{"formula": "monoclinic Pd8GeBi2", "sg": "C2/m, No. 12", "xc": "r2SCAN meta-GGA", "principal EFG component Vzz at the Ge site [×10²¹ V/m²]": -4.68, "quadrupole asymmetry parameter for germanium": 0.80, "magnitude of the Ge quadrupole coupling constant [MHz]": 22.2, "highest nuclear quadrupole resonance frequency of germanium [MHz]": 3.49, "principal EFG component Vzz at the Bi site [×10²¹ V/m²]": -9.35, "quadrupole asymmetry parameter for bismuth": 0.92}
{"formula": "Ti6Ga5Al", "sg": "C2/m", "xc": "r2SCAN meta-GGA", "principal EFG component Vzz at the Al site [×10²¹ V/m²]": -2.97, "quadrupole asymmetry parameter for aluminum": 0.08, "magnitude of the Al quadrupole coupling constant [MHz]": 10.5, "highest nuclear quadrupole resonance frequency of aluminum [MHz]": 3.15}